r2SCAN+U predicts that SrCrO2 [Amm2, no. 38] has a density of 5.08 g/cm³. r2SCAN+rVV10 gives MgV4S5 [P-1] a density of 3.96 g/cm³, an energy above competing phases of 109 meV/atom and a cohesive energy of 4.99 eV/atom. DFT-r2SCAN predicts that KRbInAgCl6 [F-43m, no. 216] has a density of 3.321 g/cm³, a mean distance to the nearest neighbour of 2.767 Å, a lattice constant a of 10.38 Å and a mean distance from the Ag site to its 6 nearest neighbours of 2.670 Å. DFT-r2SCAN predicts that Lu3Pd2CuAl3 [P-62m] has a density of 8.80 g/cm³, an energy above competing phases of -1 meV/atom, a cohesive energy of 4.76 eV/atom and a states at Fermi level of 0.44 per eV per atom. DFT-r2SCAN gives Cs2K2Ta4S11 [C2, no. 5] a density of 4.25 g/cm³ and a cohesive energy of 4.92 eV/atom. DFT-PBE predicts that CuFeCl4 [P-42c, no. 112] has a density of 2.65 g/cm³, an energy above competing phases of -94 meV/atom and a cohesive energy of 3.12 eV/atom. DFT-r2SCAN predicts that Rb2KTaSe4 [P-1, no. 2] (NSP calculation) has a density of 3.85 g/cm³ and a cohesive energy of 3.88 eV/atom. r2SCAN+rVV10 gives Ba2MgBi6 [Fm-3m, no. 225] a density of 8.50 g/cm³, a cohesive energy of 2.87 eV/atom and a states at Fermi level of 0.59 per eV per atom. DFT-r2SCAN predicts that BaYAgS3 [Cmcm, no. 63] has a density of 4.87 g/cm³ and a cohesive energy of 4.89 eV/atom. Experimentally, MoTe2 (hexagonal, P63/mmc) has a density of 7.7 g/cm³ (298 K). r2SCAN+D4 predicts that MoTe2 [P-3m1] (no spin) has a density of 7.35 g/cm³ and a states at Fermi level of 0.436 per eV per atom. DFT-PBEsol predicts that AgUF6 [P4_2/m, no. 84] has a density of 6.45 g/cm³. r2SCAN+rVV10 predicts that La8Ru3I2Cl2 [C2/m, no. 12] has a density of 6.18 g/cm³, an energy above competing phases of 32 meV/atom, a cohesive energy of 5.00 eV/atom and a states at Fermi level of 0.51 per eV per atom. DFT-r2SCAN gives Mn4Ni3Sb4 [P-43m, no. 215] a density of 7.31 g/cm³, an energy above competing phases of 35 meV/atom, a cohesive energy of 3.69 eV/atom and a states at Fermi level of 0.29 per eV per atom. r2SCAN+rVV10 gives Na3PaSe4 [I-43m, no. 217] a density of 4.98 g/cm³ and a cohesive energy of 4.14 eV/atom. DFT-r2SCAN gives Y3Cu2AuIn3 [P-62m, no. 189] a density of 7.93 g/cm³, an energy above competing phases of 35 meV/atom, a cohesive energy of 4.01 eV/atom and a states at Fermi level of 0.43 per eV per atom. DFT-r2SCAN gives Sc2NbWCN3 [P3m1, no. 156] a density of 8.14 g/cm³, an energy above competing phases of 82 meV/atom, a cohesive energy of 7.00 eV/atom and a states at Fermi level of 0.01 per eV per atom.